Calculated properties

MgV2O4 [I41/a]; r²SCAN+U; B/G: 2.49; longitudinal sound velocity: 8.01 km/s; speed of sound (transverse waves): 4.10 km/s; Debye-averaged speed of sound: 4.59 km/s; ΘD: 620 K; κph,min: 1.9 W/m·K
intermetallic Y₂TiPt₂In₃ [Amm2]; DFT (r2SCAN) (remark: metallic, and in good metals electrons carry most of the heat); B/G: 2.29; longitudinal sound velocity: 4.08 km/s; speed of sound (transverse waves): 2.15 km/s; Debye-averaged speed of sound: 2.40 km/s; ΘD: 257 K; κph,min: 0.60 W/m·K